Simulation summary

C20H18Fe3N4O18 [P-1]
functional: r2SCAN+rVV10
E_f: -0.68 eV per atom

VTi3Zr4As4 [C2/m]
functional: DFT-PBEsol
E_f: -1.04 eV per atom

BiNiON [P4/nmm]
functional: DFT (r2SCAN)
E_f: -0.17 eV per atom

ZnCo2Sc [Cmcm]
functional: DFT (r2SCAN)
E_f: -0.13 eV per atom

In2Y2Ba [P4/mbm]
functional: DFT (r2SCAN)
E_f: -0.47 eV per atom

Mo2Si [I4/mcm]
functional: r2SCAN-L
E_f: -0.26 eV per atom

InAu2 [C2/m]
functional: r2SCAN-L
E_f: -0.12 eV per atom

ZnFeHf3 [Fmmm]
functional: DFT (r2SCAN)
E_f: -0.06 eV per atom

UHSeS [R3m]
functional: r2SCAN+rVV10
E_f: -1.12 eV per atom

ZnAg2Ca2Sr [C2/m]
functional: PET-OMAD-S (machine-learned potential)
E_f: -0.23 eV per atom

GaZn2V [P4/mmm]
functional: DFT (r2SCAN)
E_f: -0.18 eV per atom

Rh2YP2 [P4/nmm]
functional: DFT (LDA)
E_f: -1.20 eV per atom